DFT results

Within DFT (PBEsol), Ga8P7As in P3m1 is found to have a cell volume of 326.4 Å³, a number of formula units Z of 1 and a volume per atom of 20.40 Å³.

Within r2SCAN meta-GGA, Sc3Rh2PdSn3 in P-62m is found to have a cell volume of 169.5 Å³, a number of atoms in the cell of 9 and a volume per atom of 18.83 Å³.